We ran DFT (r2SCAN) on Sr₄Ca₂PbSnO₂ (P4/mmm) and found that its crystallographic density D_x is 5.07 g cm⁻³, its decomposition energy (negative if stable) is 35 meV per atom, its E_coh per atom is 4.00 eV per atom and its DOS(E_F) is 0.01 per eV per atom.
We ran r2SCAN+rVV10 on Ba2SnBiAs (P21/m) and found that its small-sphere absorption in water over the 400–700 nm range is 10 μm²/μm³ and its small-sphere absorption in water over the 700–1350 nm range is 2.6 μm²/μm³.
When YRh₂Zn₂ (P4/mbm) is calculated with DFT (r2SCAN), the size of the Zn NMR quadrupolar coupling C_Q is 10.6 MHz and the maximum zinc nuclear quadrupole resonance (NQR) frequency is 3.16 MHz.
We ran DFT (r2SCAN) on Ca₆Ag₅Ga (Cmmm) and found that its (ρλ)_max (worst transport axis) is 17.1 ×10⁻¹⁶ Ω m².
When LaGa₂ (P6/mmm) is calculated with DFT (r2SCAN), the ω_p is 3.89 eV, the √⟨v_F²⟩ is 5.52 ×10⁵ m/s, the ρ_0λ product is 18.6 ×10⁻¹⁶ Ω m², the minimum unscreened plasma frequency is 3.30 eV, the highest plasma frequency ω_p in any direction is 4.15 eV and the figure of merit ρλ along the optimal transport axis is 16.6 ×10⁻¹⁶ Ω m².
We ran DFT (r2SCAN) on gallium orthoarsenate (C222₁) (at 300 K) and found that its ρc_v is 1.98 MJ/(m³ K).
We ran DFT (r2SCAN) on MgTiRuIr (F-43m) and found that its softest optical mode frequency at q = 0 (negative if unstable) is 162.8 cm-1.
We ran DFT (r2SCAN) on Sb-121 Mossbauer data on Cu₃SbSe₄ (P4̄3m) and found that its Sb isomer shift δ (vs. InSb) is -2.83 mm/s and its quadrupolar coupling constant at the Sb nucleus is 0.00 mm/s.
When AcHICl (R3m) is calculated with hybrid DFT (HSE06), the computed electronic band gap of a single layer is 5.01 eV.
When Ba₅Ta₂O₉(O₂) (C2/c) is calculated with DFT (r2SCAN), the ratio of bulk to shear moduli (K/G) is 2.14, the longitudinal speed of sound is 4.42 km/s, the speed of sound (transverse waves) is 2.37 km/s, the average sound velocity is 2.65 km/s, the T_D is 312 K and the minimum lattice thermal conductivity is 0.80 W/m-K.
We ran r2SCAN+rVV10 on Fm-3m Ag(111) on Pca21 ZrO2(210) (remark: this method failed a lab check: work of separation) and found that its separation work is 0.84 J/m^2.
We ran DFT (r2SCAN) on CaZn2P2 (P-3m1) and found that its crystallographic density D_x is 4.07 g cm⁻³, its decomposition energy (negative if stable) is -104 meV per atom and its E_coh per atom is 3.21 eV per atom.
When TaAu2 (I4/mmm) is calculated with optB88-vdW, the softest optical mode frequency at q = 0 (negative if unstable) is 109.3 cm-1.
We ran r2SCAN+rVV10 on SnTe3 (P4/nmm) and found that its minimum Sn–Te interatomic distance is 3.05 Å and its Te–Te nearest-neighbor distance is 3.12 Å.
We ran DFT (r2SCAN) on Hf₃Ge (P4₂/n) (at 600 K) (remark: metallic, and in good metals electrons carry most of the heat; the lattice part leaves out scattering by electrons, so may be too high) and found that its grain-interior phonon thermal conductivity parallel to a at 100 nm grain size is 0.92 W/m-K, its single-grain lattice thermal conductivity κ_l (b axis, 100 nm grain) is 0.92 W/m-K and its lattice thermal conductivity along the c axis within a single 100 nm grain is 1.3 W/m-K.
When WNb₂S₃Se₃ (P3m1) is calculated with HSE06+D3(BJ) (remark: doubtful: it includes the strain energy of another functional's geometry), the enthalpy of formation is -0.84 eV per atom.
We ran hybrid DFT (HSE06) on BaCdS₂ (Pnma) and found that its computed smallest valence-to-conduction band separation at the same k-point is 2.64 eV and its computed E_g (with SOC) is 2.64 eV.
We ran HSE06+SOC on holes in YAgTe2 (P-421m) and found that its thermoelectric power at 300 K and a carrier density of 1e+18 cm⁻³ is 388 μV K⁻¹, its thermoelectric power at 300 K and a carrier density of 1e+19 cm⁻³ is 214 μV K⁻¹, its thermoelectric power at 300 K and a carrier density of 1e+20 cm⁻³ is 95 μV K⁻¹ and its thermoelectric power at 300 K and a carrier density of 1e+21 cm⁻³ is 32 μV K⁻¹.
We ran hybrid DFT (HSE06) on Na₃YPa₂Te₆ (C2/m) and found that its computed E_g is 0.00 eV.
When v_O⁰ in Ba₂ThZrO₆ (P2₁/c) (O-rich) is calculated with DFT (r2SCAN), the formation energy E_f is 6.95 eV.
We ran r2SCAN+rVV10 on Cs₂CaCe₂Se₆ (C2/m) and found that its Cs-site V_zz is -10.7 ×10²¹ V/m², its EFG asymmetry parameter η at the Cs site is 0.15, its size of the Cs NMR quadrupolar coupling C_Q is 0.887 MHz, its maximum cesium nuclear quadrupole resonance (NQR) frequency is 0.190 MHz, its Ca-site V_zz is 0.97 ×10²¹ V/m² and its EFG asymmetry parameter η at the Ca site is 0.19.
When Pd₅AuP (P4/mmm) is calculated with DFT (r2SCAN), the B_0 is 173 GPa.
When wurtzite indium(III) antimonide (+1.12% shear strain between [11-20] and [0001]) is calculated with DFT (PBEsol), the energy difference ΔE with respect to the unstrained lattice is 0.214 meV per atom and the stress in shear is 0.181 GPa.
When Cr5Ge3C (P63/mcm) is calculated with DFT (r2SCAN), the volume is 13.0 Å³/atom.